Simulation summary

formula; symmetry; theory; result
AuBr6InRb2; No. 1; r2SCAN+rVV10; "mean Bader charge (Rb) 0.87 e; mean Bader charge (Au) 0.17 e; mean Bader charge (In) 1.49 e; mean Bader charge (Br) -0.57 e"
Bi6FeNb3O18; No. 1; r2SCAN+U; "energy above hull 0.0 meV/atom; density 8.12 g/cm³; formation energy with spin-orbit coupling -1.968 eV/atom"